Computed values

* CSi6Sn5 [C2, monoclinic]: r2SCAN volume of the unit cell 561.4 Å³, number of atoms in the cell 24
* Ba2O3Sr [P-3m1, trigonal]: rigid-ion Morse (force field) volume of the unit cell 116.7 Å³, number of atoms in the cell 6, volume per atom 19.45 Å³
* Hg6S2Se3Te [Cm, monoclinic]: PET-OMAD-S (machine-learned potential) cell volume (24 atoms) 663.4 Å³, volume per atom 27.64 Å³
* Au2CdF8 [C2/m, monoclinic]: BEEF-vdW cell volume 372.8 Å³, number of formula units Z 2
* CuV(PO4)2 [P-1]: r²SCAN+U+rVV10 unit cell volume (Z = 1) 129.4 Å³, volume per atom 10.78 Å³
* InPd [C2/m, monoclinic]: PET-OMAD-S (machine-learned potential) cell volume 366.1 Å³, number of formula units Z 10, volume per atom 18.31 Å³
* P2Pt10SnTi [I4/mmm, tetragonal]: optPBE-vdW volume of the unit cell 452.6 Å³, number of formula units Z 2
* α-vanadium pentoxide [Pmmn, orthorhombic]: rVV10 unit cell volume (14 atoms) 180.5 Å³
* NaScP2S6 [Fdd2]: HSE06 unit cell volume (80 atoms) 2077 Å³
* ordered Rb0.6Na0.4LuO2 [C2/m, monoclinic]: r2SCAN cell volume 606.4 Å³, number of atoms in the cell 40, volume per atom 15.16 Å³
* La3Sb2Te [P-3m1]: HSE12 cell volume V 207.1 Å³, number of atoms in the cell 6
* Fe3SnSi [P4/nmm]: r2SCAN conventional cell volume (60 atoms) 874.8 Å³